{"compound": "Na4Cu2TiGeO8", "space_group": "P-1, triclinic", "method": "r2SCAN+U", "lowest optical vibration at Γ [cm⁻¹]": 139}
{"compound": "Si3O4N2H2", "space_group": "I-42m, tetragonal", "method": "r2SCAN+rVV10", "lowest optical vibration at Γ [cm⁻¹]": 116, "highest vibration at Γ, with the longitudinal shift [cm⁻¹]": 3522}